{"formula": "WCo5", "sg": "Cmmm", "xc": "r²SCAN", "magnetic moment per atom [Bohr magnetons per atom]": 1.0}
{"formula": "Ga4As2O11", "sg": "P21/c", "xc": "r²SCAN", "magnetic moment per atom [Bohr magnetons per atom]": 0.0}
{"formula": "CrCoIr2", "sg": "Amm2", "xc": "r²SCAN", "magnetic moment per atom [Bohr magnetons per atom]": 0.1}
{"formula": "NiRhSe6", "sg": "P-1", "xc": "r²SCAN", "magnetic moment per atom [Bohr magnetons per atom]": 0.0}
{"formula": "Gd3PdAl3Ge2", "sg": "P-62m", "xc": "r²SCAN", "magnetic moment per atom [Bohr magnetons per atom]": 0.0}
{"formula": "Sr5O4", "sg": "R-3m", "xc": "r2SCAN+rVV10", "magnetic moment per atom [Bohr magnetons per atom]": 0.0}
{"formula": "Fe2NiPt3", "sg": "P4/mmm", "xc": "r²SCAN", "magnetic moment per atom [Bohr magnetons per atom]": 1.4}
{"formula": "Ba2CeMnS5", "sg": "Cmc21", "xc": "r2SCAN+rVV10", "magnetic moment per atom [Bohr magnetons per atom]": 0.0}
{"formula": "CrNb4S8", "sg": "P63/mmc", "xc": "r²SCAN", "magnetic moment per atom [Bohr magnetons per atom]": 0.0}
{"formula": "Rb2AgCuF6", "sg": "Fm-3m", "xc": "r²SCAN", "magnetic moment per atom [Bohr magnetons per atom]": 0.0}
{"formula": "Ba4FeGa2S6F4", "sg": "Pnma", "xc": "r²SCAN", "magnetic moment per atom [Bohr magnetons per atom]": 0.2}
{"formula": "Y3ZrO6", "sg": "R-3", "xc": "r2SCAN+rVV10", "magnetic moment per atom [Bohr magnetons per atom]": 0.0}
{"formula": "Sn2Ge", "sg": "C2/m", "xc": "r²SCAN", "magnetic moment per atom [Bohr magnetons per atom]": 0.0}
{"formula": "MnCo6P4", "sg": "P-6m2", "xc": "r²SCAN", "magnetic moment per atom [Bohr magnetons per atom]": 0.0}
{"formula": "scheelite-type SmAsO4", "case": "(001) biaxial strain, ε = +0.8%", "xc": "GGA-PBEsol", "magnetic moment per atom [Bohr magnetons per atom]": 0.8}
{"formula": "CaPtSb", "sg": "Pnma", "xc": "r²SCAN", "magnetic moment per atom [Bohr magnetons per atom]": 0.0}